DFT results

crystal; symmetry; case; functional; remark; result
WMoS4; P-6m2; -; r2SCAN+rVV10; -; "lattice vibrational free energy at 50 K 54 meV per atom; lattice vibrational free energy at 100 K 52 meV per atom; lattice vibrational free energy at 200 K 43 meV per atom; lattice vibrational free energy at 298 K 25 meV per atom; lattice vibrational free energy at 600 K -70 meV per atom; lattice vibrational free energy at 1000 K -252 meV per atom"
TaVNi6; Cmmm; +3% uniaxial strain along [100]; PBEsol; -; softest optical mode frequency at q = 0 (negative if unstable) 103.8 1/cm
Ta24InSe7(0 0 1); P4mm; slab: large; RPBE; relaxed again to a c axis 21% longer than its try's; "RPBE adsorption energy of H 0.11 eV; RPBE adsorption energy of N -1.42 eV; hydrogen adsorption energy minus nitrogen adsorption energy calculated with the RPBE functional 1.53 eV"
Fr4NpF10; I4/m; -; r2SCAN+U; -; total magnetic moment per atom 0.07 μB per atom